First-principles data

Task: estimate the r²SCAN result for zirconium dialuminide [Cmmm, No. 65].
Answer: unit-cell volume (Z = 4) 215.5 Å³ and volume per atom 17.96 Å³